Computed values

Task: estimate the rVV10 result for zinc indium sulfide (ZnIn₂S₄) (R3m, No. 160).
Answer: volume of the conventional unit cell (hexagonal axes) 998.8 Å³ and number of formula units Z 6

Task: estimate the AM05 result for YRu₂BP (Cmcm, No. 63).
Answer: volume of the conventional unit cell 293.9 Å³, number of formula units Z 4 and volume per atom 14.70 Å³

Task: estimate the PET-MAD-S 1.6 (machine-learned potential) result for CdHg4S5 (Cm).
Answer: volume of the conventional unit cell 519.9 Å³, number of formula units Z 2 and volume per atom 26.00 Å³

Task: estimate the GGA-PBEsol result for 2H-copper indium oxide (P6₃/mmc, No. 194).
Answer: volume of the conventional unit cell 109.5 Å³, number of formula units Z 2 and volume per atom 13.69 Å³

Q: What does PBEsol+D3 give for Rb2SnGeBr6 (P4/mmm)?
A: The volume of the conventional unit cell is 347.0 Å³ and the number of formula units Z is 1.

Task: estimate the optB88-vdW result for InGa2AlSb4 (P-42m).
Answer: volume of the conventional unit cell 256.3 Å³ and number of formula units Z 1

Task: estimate the LDA result for TaReS₃Te (P3m1, No. 156).
Answer: volume of the conventional unit cell (Z = 1) 110.4 Å³ and volume per atom 18.40 Å³

Q: What does r²SCAN give for Ca₃La₂N₄ (Cm, No. 8)?
A: The volume of the conventional unit cell (Z = 4) is 694.4 Å³.

Q: What does LDA give for HfZr₂S₆ (P3̄1m, No. 162)?
A: The volume of the conventional unit cell (9 atoms) is 185.1 Å³.

Task: estimate the r2SCAN+U result for Fe₂O(SO₄)₂·6H₂O (P1̄, No. 2).
Answer: volume of the conventional unit cell 336.3 Å³ and number of formula units Z 1

Q: What does r²SCAN give for Co₃Al₃Si₄ (Im3̄m, No. 229)?
A: The volume of the conventional unit cell (Z = 4) is 517.6 Å³.

Task: estimate the r2SCAN+rVV10 result for Cs₂Li₂SiTe₄ (P1̄, No. 2).
Answer: volume of the conventional unit cell (Z = 2) 645.7 Å³